DFT results

* Pd5YCa4 in P4/mmm: r²SCAN real part of the relative permittivity at 633 nm -10, dielectric loss factor ε″ at 633 nm wavelength 8.0
* CrCuTeO6 in P4_2nm: r²SCAN calculated VBM-to-CBM gap of the insulating spin channel 2.78 eV
* La4SiN2 in Cmcm: r²SCAN nitrogen 2p occupation number per atom 3.9, nitrogen 2p band centre (filled states only, Fermi level at zero) -2.83 eV
* AlAuAgMn in F-43m: r²SCAN μ0M 0.75 T, DOS spin polarization at EF -30 %
* CuAuK2Se2 in C2/m: HSE06 calculated band gap 2.33 eV
* SnO2(110)–Pt3Sn(111) interface: r2SCAN+rVV10 with HSE06 band edges n-type Schottky barrier height 0.202 eV
* wurtzite-stannite CdCu2GeS4 in Pmn2_1, valence-band holes: r2SCAN + spin-orbit coupling (remark: The undoped crystal's own electrons and holes change the coefficient by 10 μV/K or more up to 10¹⁹ per cm³ at 900 K, and the second set's often at heavier doping and lower temperature too. Those values hang on the gap, and on giving electrons and holes the same relaxation time. r2SCAN usually makes a gap too narrow. HSE06 gives these bands a gap of 1.67 eV) thermopower S with 1e+18 carriers/cm³ at 600 K 662 μV/K, thermopower S with 1e+19 carriers/cm³ at 600 K 467 μV/K, thermopower S with 1e+20 carriers/cm³ at 600 K 280 μV/K, thermopower S with 1e+21 carriers/cm³ at 600 K 131 μV/K
* CuMnO2 in C2/m, Mn 2p core level, reference: ferromagnetic MnP, in space group 62: r²SCAN initial-state term of the binding energy shift ΔEB -0.02 eV
* Zn5Rh in P-62m: r²SCAN Rh-site Vzz 0.85 ×10²¹ V/m², electric field gradient asymmetry η at the rhodium nucleus 0.00
* HfCo3B in Pm-3m: LDA (remark: doubtful: the average over energy may be far from the value at the Fermi level itself, and can even change the other way) N(E) within ~0.2 eV of EF 0.269 states/eV per atom
* P2Se in P21/m: HSE06 calculated band gap 0.64 eV
* ScSr2O3Cl in P4/nmm: r2SCAN+rVV10 bulk modulus K 86 GPa
* Ni5Ti in C2/m: r²SCAN enthalpy of formation -0.25 eV/atom
* Pt6ZrSc in P4/mmm: r²SCAN colour parameter L* 80, CIE 1976 a* coordinate 5, b* (CIELAB color) -5, CIELAB chroma C* 7
* Ca2Sb in I4/mmm: HSE06 + spin-orbit coupling undoped conductivity σ along lattice vector a divided by scattering time τ at 300 K 0.0012 ×10¹⁸ per Ω m s, undoped conductivity σ along lattice vector a divided by scattering time τ at 600 K 0.22 ×10¹⁸ per Ω m s, undoped conductivity σ along lattice vector a divided by scattering time τ at 900 K 1.5 ×10¹⁸ per Ω m s, ratio of c-axis electrical conductivity to relaxation time at 300 K without doping 0.00043 ×10¹⁸ per Ω m s, ratio of c-axis electrical conductivity to relaxation time at 600 K without doping 0.051 ×10¹⁸ per Ω m s, ratio of c-axis electrical conductivity to relaxation time at 900 K without doping 0.27 ×10¹⁸ per Ω m s
* HfBe2(11-20) surface in P6/mmm, 9.4 Å slab: r²SCAN N(E) within ~0.2 eV of EF 0.886 states/eV per atom